Computed values

When Tm (10-10) on a ScF3 (100) substrate is calculated with r²SCAN+rVV10, the shortest interatomic distance across the interface is 2.26 Å and the interface dipole barrier is -0.802 eV.

When the Hf(Si)–Hf(Si) center in β-Si3N4 is calculated with HSE06, the E(1-/0) - E_VBM is 4.13 eV, the E_CBM - E(1-/0) is 1.64 eV, the E(2-/1-) - E_VBM is 4.81 eV and the E_CBM - E(2-/1-) is 0.96 eV.

We ran DD-RSH-CAM on the point defect Mo(Li) in ferroelectric TaLiO3 (space group R3c, No. 161) and found that its E(4+/5+) - E_VBM is 2.77 eV, its E_CBM - E(4+/5+) is 3.91 eV, its E(3+/4+) - E_VBM is 3.22 eV, its E_CBM - E(3+/4+) is 3.46 eV, its E(2+/3+) - E_VBM is 3.62 eV and its E_CBM - E(2+/3+) is 3.07 eV.

We ran r2SCAN on ZnO (space group R3m, No. 160) and found that its vibrational frequency with the highest IR intensity is 394 cm^-1, its integrated molar absorption coefficient of the strongest IR band is 665 km/mol, its total IR intensity is 1012 km/mol and its maximum polar-mode LO frequency ωLO is 563 cm^-1. Measurements on ZnO (hexagonal, P63mc) find a zone-centre LO phonon of 72 meV, or 581 cm⁻¹ (300 K).

We ran r2SCAN on La2Ru3Si5 (space group P4/mnc) and found that its E_f is -0.9 eV atom⁻¹.

We ran GAM on the point defect Al(Ga) (13-fold site) in Ga4Pd2PtBa (space group R-3m, No. 166) (on 1 of 16 sublattice sites) and found that its density of states within about 0.4 eV of the Fermi energy is 0.428 states/eV per atom.

When the point defect Hf(Zr) (14-fold site) in FeZr6Sb2 (space group P31m, No. 157) (on 1 of 18 sublattice sites) is calculated with MS-PBEl (remark: doubtful: it includes the strain energy of another functional's geometry), the substitution energy E_sub is 0.0 eV.

When LaK2CsBr6 (space group R3, No. 146) is calculated with r²SCAN+rVV10, the hole eff. mass (ab plane) is 15 mₑ and the hole effective mass along the c axis is 19 mₑ.

When the point defect V(P) in Ag3P11 (space group Cm, No. 8) (Wyckoff 4b, (x, y, z) = (0.33, 0.28, 0.27)) is calculated with HSE06 (remark: further charges may be stable), the E(1-/1+) - E_VBM is 0.92 eV and the E_CBM - E(1-/1+) is 0.52 eV.

When UPt4Cu (space group F-43m) is calculated with PBEsol, the cell volume per atom is 17 A^3/atom.

We ran r2SCAN on melt-quenched amorphous (ZnO)0.816(Ga2O3)0.078(In2O3)0.039(SnO2)0.067 (remark: a learned potential made the glass) and found that its static dielectric constant is 12.934.

We ran r²SCAN+rVV10 on the 2D heterostructure MoSeS/MoSSe and found that its binding energy Eb is 17.6 meV Å⁻², its vdW gap width is 3.49 Å and its interfacial dipole step ΔV is 0.0711 eV.

When Ta2Ca4O9 (space group Pbcn, No. 60) is calculated with r2SCAN, the E above hull is 57 meV/atom, the energy of cohesion is 6.61 eV atom⁻¹, the density ρ is 5.45 g/cm^3 and the heat of formation with spin-orbit effects included is -3.283 eV atom⁻¹.

We ran SevenNet-l3i5 (machine-learned potential) on Ir3Cu5 (space group P4mm) and found that its incompressibility is 162 GPa.

We ran r2SCAN on AuMn2Ti3 (space group P4/mmm, No. 123) and found that its width of the photon-energy range with hyperbolic dispersion is 0.00 eV and its mean imaginary dielectric constant ε₂ due to interband transitions at wavelengths of 800 to 2500 nm is 42.

We ran the study of a defect in HSE06 (with r²SCAN+rVV10's lattice and size correction) on the point defect S(i) in ordered CuGaTe1.5S0.5 (space group C2, No. 5) and found that its defect acceptor ionization energy EA − EV calculated with HSE06 is 1.43 eV and its distance of the deepest charge transition level from the closer band edge, calculated with HSE06 is 0.13 eV.